Computed values

P63/mmc Nb2AlC(0001) on P63mc GaN(10-10) was studied in r²SCAN+rVV10 (remark: this method failed a lab check: work of separation), where its work of separation equals 3.74 J m-2.

Within r²SCAN+rVV10, the ZnSnP2 (100)/CuBr (100) heterojunction, fit 2 (remark: not checked against measurements) is found to have a barrier height for holes going from ZnSnP2 to CuBr of 0.00 eV and a barrier height for electrons going from CuBr to ZnSnP2 of 0.42 eV.

Within r²SCAN with HSE06 band edges, a native zinc interstitial in tetragonal K3Zn2F7 in #139 (remark: further charges may be stable) is found to have an emission FWHM at 300 K for hole capture in charge state 0 of 0.79 eV.

K2Ge2SiO7 in P21 was studied in r2SCAN, where its E_f equals -2.21 eV/atom.

BaCu2Al3 in Cmcm was studied in r2SCAN, where its unscreened Drude plasma energy equals 3.04 eV, its lowest of the three principal unscreened plasma energies equals 1.94 eV, its first (lowest) plasmon energy equals 11.97 eV, its α_s (opaque sample) equals 42 %, its visible light transmission (VLT) through a 10 nm film equals 18 % and its spectral width of the indefinite-permittivity range equals 0.00 eV.

Within r²SCAN with HSE06 band edges, a native fluorine interstitial in tetragonal AgAuF4 (silver tetrafluoroaurate) in #140 (in the growth that favours it most) is found to have a defect formation energy at the valence band maximum (q = 0) of 0.33 eV and a defect formation energy at the valence band maximum (q = -1) of 1.84 eV.

Rb2K2CdP2 in R-3m was studied in BEEF-vdW, where its lowest ω_opt(Γ) (< 0 if imaginary) equals 43.36 cm⁻¹.

Within HSE06 + spin-orbit coupling, electrons in In2F3 in C2/m is found to have a thermopower S with 1e+18 carriers/cm³ at 600 K of -528 μV/K, a thermopower S with 1e+19 carriers/cm³ at 600 K of -331 μV/K, a thermopower S with 1e+20 carriers/cm³ at 600 K of -153 μV/K and a thermopower S with 1e+21 carriers/cm³ at 600 K of -47 μV/K.

Within SCAN+rVV10, a sheet of Zr4TaS10 in C2/m (1 layer) is found to have a D(E) averaged from about 0.2 eV below to about 0.2 eV above E_F of 0.289 states/eV per atom.

Within r2SCAN, a substitutionally disordered alloy of AgCuZnSnS4 in #121 is found to have a cell volume per atom of 21.3 A^3/atom.

tetragonal K2NaMnCl6 in #87 was studied in r²SCAN+U+rVV10, where its Curie point equals 20 K, its mean-field transition temperature T_MF equals 25 K, its asymptotic Curie temperature equals 25 K, its width of the magnon spectrum equals 4.6 meV, its magnon stiffness equals 27 meV Å² and its exchange stiffness A equals 0.17 pJ/m.

Within r2SCAN, a substitutionally disordered alloy of Ba2Sn0.611Zr0.389O4 in #139 is found to have a mixing energy per atom (ΔE_mix) of -3.6 meV atom⁻¹, a ΔH_mix/[x(1 − x)] of -0.105 eV per shared site, a theoretical density of 6.37 g/cm³ and a unit-cell volume increase over the Vegard value of -0.1 %.

Within PBEsol, tetragonal ZnAl6SnN8 in #111 is found to have a lowest ω_opt(Γ) (< 0 if imaginary) of 146.5 cm⁻¹, an average ε_∞ of 5.422, a κ_l,avg (300 K) of 56.81 W/(m K), a κ_ph(300 K) perpendicular to the c axis of 60.11 W/(m K), a κ_L along the c axis at 300 K of 50.21 W/(m K) and a mean κ_lat of the monoisotopic crystal at T = 300 K of 61.24 W/(m K).

monoclinic LiTlCaO3 in #11 was studied in r2SCAN, where its cell volume per atom equals 12.8 A^3/atom.

amorphous Ge–Sb–Se (38 at.% Ge, 29 at.% Sb and 33 at.% Se) was studied in r²SCAN+rVV10 (remark: a learned potential made the glass; this method failed its lab check; its conductivities tend to be low), where its κ_AF(100 K) equals 0.164 W/(m K), its κ_AF(150 K) equals 0.174 W/(m K), its κ_AF(200 K) equals 0.177 W/(m K), its κ_AF(250 K) equals 0.179 W/(m K), its κ_AF(400 K) equals 0.182 W/(m K) and its κ_AF(500 K) equals 0.182 W/(m K).

tetragonal SrCu2O2 in #141 was studied in r2SCAN, where its thermal expansion coefficient along the a axis at 300 K equals 29.0 ×10⁻⁶ K⁻¹, its α_b (300 K) equals 29.0 ×10⁻⁶ K⁻¹ and its c-axis CTE at 300 K equals -16.9 ×10⁻⁶ K⁻¹.